{"compound": "CaMnO₂", "space_group": "#123", "method": "RPA@r²SCAN", "remark": "not the ground state", "formation enthalpy [eV/atom]": -2.5}
{"compound": "Sr₃Rh₂Cu", "space_group": "#167", "method": "DFT (r2SCAN)", "formation enthalpy [eV/atom]": -0.2}
{"compound": "La4Pt2Zn3Ag3", "space_group": "Fmm2", "method": "DFT (r2SCAN)", "formation enthalpy [eV/atom]": -0.6}
{"compound": "AcLuO₂Se", "space_group": "#12", "method": "DFT (PBEsol)", "formation enthalpy [eV/atom]": -3.0}
{"compound": "WMo₃P₆Sb₂", "space_group": "#8", "method": "DFT (PBEsol)", "formation enthalpy [eV/atom]": -0.4}
{"compound": "Sr₁₀Fe₁₀O₂₉", "space_group": "#47", "method": "r²SCAN+U", "formation enthalpy [eV/atom]": -2.3}
{"compound": "Ba₈Ni₃Ta₄O₂₄", "space_group": "#166", "method": "r²SCAN+U", "formation enthalpy [eV/atom]": -2.8}
{"compound": "Ti₂FeAs", "space_group": "#11", "method": "DFT (r2SCAN)", "formation enthalpy [eV/atom]": -0.5}
{"compound": "Cs₂In₂Bi₂S", "space_group": "#139", "method": "DFT (PBEsol)", "formation enthalpy [eV/atom]": -0.4}
{"compound": "Hf₂Si (dihafnium silicide)", "space_group": "#194", "method": "DFT-LDA", "formation enthalpy [eV/atom]": -0.6, "measured": "Hf2Si (I4/mcm): formation enthalpy -188.3 kJ/mol"}
{"compound": "ZrFe₄Ga", "space_group": "#216", "method": "DFT (r2SCAN)", "formation enthalpy [eV/atom]": -0.1}
{"compound": "CsAlC₂S₅O", "space_group": "#1", "method": "DFT (PBEsol)", "formation enthalpy [eV/atom]": -0.5}
{"compound": "MgMnRhPt", "space_group": "#216", "method": "DFT-LDA", "formation enthalpy [eV/atom]": -0.3}
{"compound": "Zn₈Fe₂O₁₁", "space_group": "#3", "method": "r²SCAN+U", "formation enthalpy [eV/atom]": -1.6}
{"compound": "BiCoO(PO₄)", "space_group": "#14", "method": "r²SCAN+U", "formation enthalpy [eV/atom]": -2.0}
{"compound": "Ac2CuCoO6", "space_group": "C2/m", "method": "r²SCAN+U", "formation enthalpy [eV/atom]": -2.4}
{"compound": "W₂Mo₂SSe₇", "space_group": "#156", "method": "vdW-DF-cx", "remark": "doubtful: it includes the strain energy of another functional's geometry", "formation enthalpy [eV/atom]": -0.7}
{"compound": "SrGeBr6", "space_group": "R-3m", "method": "DFT (PBEsol)", "formation enthalpy [eV/atom]": -1.2}
{"compound": "TlNi2Se2", "space_group": "I4/mmm", "method": "DFT (r2SCAN)", "formation enthalpy [eV/atom]": -0.3}
{"compound": "Na₂ZrTeSe₂", "space_group": "#12", "method": "r²SCAN+rVV10", "formation enthalpy [eV/atom]": -1.4}
{"compound": "CoRhPd₂As₂", "space_group": "#115", "method": "DFT (r2SCAN)", "formation enthalpy [eV/atom]": -0.4}
{"compound": "Rb3NaCr2O8", "space_group": "P-3m1", "method": "DFT (r2SCAN)", "formation enthalpy [eV/atom]": -2.1}
{"compound": "MgLa2O4", "space_group": "Cmce", "method": "LAK", "remark": "doubtful: it includes the strain energy of another functional's geometry", "formation enthalpy [eV/atom]": -3.5}
{"compound": "RePtBe₄", "space_group": "#216", "method": "DFT (r2SCAN)", "formation enthalpy [eV/atom]": -0.2}
{"compound": "IrCoGa₂", "space_group": "#123", "method": "DFT (PBEsol)", "formation enthalpy [eV/atom]": -0.4}
{"compound": "Li2Ba3Pb5", "space_group": "Immm", "method": "DFT (r2SCAN)", "formation enthalpy [eV/atom]": -0.5}
{"compound": "AgCuGa₂", "space_group": "#119", "method": "DFT-LDA", "formation enthalpy [eV/atom]": 0.0}
{"compound": "ilmenite-type CuVO₃", "space_group": "#148", "method": "DFT (r2SCAN)", "formation enthalpy [eV/atom]": -1.9}
{"compound": "LaTm4OsTe4", "space_group": "I4/mmm", "method": "r²SCAN+rVV10", "formation enthalpy [eV/atom]": -1.2}
{"compound": "CaFe₂AsP", "space_group": "#107", "method": "DFT (r2SCAN)", "formation enthalpy [eV/atom]": -0.7}
{"compound": "LaAsSb", "space_group": "#129", "method": "DFT (r2SCAN)", "formation enthalpy [eV/atom]": -1.0}
{"compound": "NaTlSrCl₆", "space_group": "#163", "method": "r²SCAN+rVV10", "formation enthalpy [eV/atom]": -1.8}